{"formula": "InF3", "sg": "R-3c", "case": "(0001) surface, ending in half a plane of F over In, from the bulk band edges", "xc": "HSE06", "surface electron affinity [eV]": 6.40}
{"formula": "Y4Ti3SnO14", "sg": "#166", "xc": "HSE06", "theoretical least direct gap [eV]": 4.79, "theoretical band gap with spin-orbit coupling [eV]": 4.76}
{"formula": "Ti2W2CN3", "sg": "Pmm2", "xc": "PET-OMAD-S (machine-learned potential)", "volume [Å³ per atom]": 10.0}
{"formula": "Y3AuGe3", "sg": "#12", "xc": "r²SCAN", "reflectance (450 nm) [%]": 48, "reflectance (550 nm) [%]": 49, "reflectance (633 nm) [%]": 46, "reflectance (650 nm) [%]": 45}
{"formula": "Y2TiInN", "sg": "#123", "xc": "HSEsol", "largest spin moment on one atom [μB]": 1.008}
{"formula": "ThH2-structured diplatinum silicide (112) with a chromium (110) overlayer", "xc": "r²SCAN+rVV10", "work of separation [J/m²]": 4.25, "work of adhesion (at most twice the metal's surface energy) [J/m²]": 4.25, "contact angle [degrees]": 69, "spacing [Å]": 2.11}
{"formula": "Li2Cu(AsO4)(CO3)", "sg": "P21/m", "xc": "r²SCAN", "energy above hull [meV/atom]": 61, "cohesive energy [eV/atom]": 4.59, "density [g/cm³]": 3.38}
{"formula": "half-Heusler ScPdBi", "sg": "#216", "xc": "r²SCAN", "remark": "signs depend on the cell's orientation", "piezoelectric stress coefficient (e14) [C/m²]": 0.16}
{"formula": "Ni9Sb2As", "sg": "#123", "xc": "r²SCAN", "remark": "metallic, and in good metals electrons carry most of the heat", "bulk over shear modulus": 2.90, "longitudinal sound speed [km/s]": 5.31, "transverse sound speed [km/s]": 2.58, "mean sound speed [km/s]": 2.90, "Debye temperature [K]": 375, "minimum lattice thermal conductivity [W/(m K)]": 1.1}
{"formula": "Fr2Ag3I2Br3", "sg": "#12", "xc": "r²SCAN", "volume [Å³ per atom]": 37.3}
{"formula": "Y3Mg3RhCuGa", "sg": "P-6", "xc": "r²SCAN", "remark": "metallic, and in good metals electrons carry most of the heat", "bulk over shear modulus": 2.30, "longitudinal sound speed [km/s]": 4.68, "transverse sound speed [km/s]": 2.46, "mean sound speed [km/s]": 2.75, "Debye temperature [K]": 294, "minimum lattice thermal conductivity [W/(m K)]": 0.69}
{"formula": "B2 PdCu", "sg": "Pm-3m", "xc": "r²SCAN", "bulk modulus [GPa]": 174}
{"formula": "V3Ru2", "sg": "P4/mmm", "xc": "r²SCAN", "magnetic moment [μB per atom]": 0.00}
{"formula": "Ca2Ti3O8", "sg": "#12", "xc": "G0W0@r²SCAN", "theoretical band gap by G0W0 [eV]": 4.90}
{"formula": "LuSBr", "sg": "Pmmn", "xc": "r²SCAN+rVV10", "elastic constant (C11) [GPa]": 87.1, "elastic constant (C12) [GPa]": 21.1, "elastic constant (C13) [GPa]": 11.1, "elastic constant (C22) [GPa]": 132, "elastic constant (C23) [GPa]": 13.5, "elastic constant (C33) [GPa]": 19.3}
{"formula": "ZnBeS2", "sg": "#156", "case": "temp. 300 K", "xc": "r²SCAN", "cubic forces at classical thermal displacements percent of harmonic": 17, "four phonon percent of heat carrying phonons scattering": 8, "tunnelling percent of conductivity": 0.00}